First-principles data

r2SCAN meta-GGA predicts that a neutral Ca antisite on the Au site (CaAu) in orthorhombic AlAuCa (space group Pnma, no. 62) (vs. pure elements, 24 atoms/cell) has a formation energy E_f of 3.71 eV.

PET-OMAD-S (machine-learned potential) predicts that neutral interstitial N (Nᵢ) in hexagonal Au₁₅Pt (space group P6̄m2, no. 187) (32-site supercell, μ_Au at the Au-rich limit) has a formation energy E_f of 3.22 eV.